Computed values

r²SCAN run on tetragonal In2NBi (space group #129) finished: near-Fermi-level density of states (DOS, window half-width ≈ 0.2 eV) = 0.391 states/eV per atom
GGA-PBEsol run on SrTiB4 (space group P6/mmm) finished: near-Fermi-level density of states (DOS, window half-width ≈ 0.2 eV) = 0.335 states/eV per atom
BEEF-vdW run on Au5Ag (space group Cmmm), -1% uniaxial strain along [010] finished: near-Fermi-level density of states (DOS, window half-width ≈ 0.2 eV) = 0.301 states/eV per atom, ΔE vs. the undeformed cell = 0.227 meV atom⁻¹, uniaxial stress (tension positive) = -0.233 GPa
TM run on rhombohedral In4NP2As (space group #160), pressure: 6 GPa finished: near-Fermi-level density of states (DOS, window half-width ≈ 0.2 eV) = 0.080 states/eV per atom
LDA run on rhombohedral NbCr2C2 (space group #166) finished: near-Fermi-level density of states (DOS, window half-width ≈ 0.2 eV) = 0.863 states/eV per atom
HSEsol run on (110) tetragonal Zr2TiNi surface (space group #99), 8.7 Å thin film finished: near-Fermi-level density of states (DOS, window half-width ≈ 0.2 eV) = 0.541 states/eV per atom
SCAN run on Ru3ZnSi2 (space group P4/mmm) finished: near-Fermi-level density of states (DOS, window half-width ≈ 0.2 eV) = 0.597 states/eV per atom
LDA run on tetragonal WFeIrRh (space group #119) finished: near-Fermi-level density of states (DOS, window half-width ≈ 0.2 eV) = 0.735 states/eV per atom, mean Fermi speed = 4.152 10⁵ m/s, near-EF spin polarization = -6.39 %, largest atomic spin magnetic moment = 2.314 μ_B
GGA-PBEsol run on hexagonal Ti2Al (space group #194), fixed Ti2Sn cell finished: near-Fermi-level density of states (DOS, window half-width ≈ 0.2 eV) = 1.320 states/eV per atom
HSE run on rhombohedral Ir3Mg4 (space group #166), fixed Ir3In4 cell finished: near-Fermi-level density of states (DOS, window half-width ≈ 0.2 eV) = 0.612 states/eV per atom
MS-B86bl run on α-AuTi3 (space group Pm-3m) finished: near-Fermi-level density of states (DOS, window half-width ≈ 0.2 eV) = 1.501 states/eV per atom, mean Fermi speed = 1.897 10⁵ m/s
HSEsol run on hcp iron (space group #194), +1% uniaxial deformation along [1-100] finished: near-Fermi-level density of states (DOS, window half-width ≈ 0.2 eV) = 0.791 states/eV per atom, mean Fermi speed = 5.314 10⁵ m/s, ΔE vs. the undeformed cell = 1.887 meV atom⁻¹, uniaxial stress (tension positive) = 6.108 GPa